crystal, space group, theory, conventional cell volume [Å³], number of atoms in the cell
Ti2Ge, I4/mcm, PET-OMat-S (machine-learned potential), 196.8, 12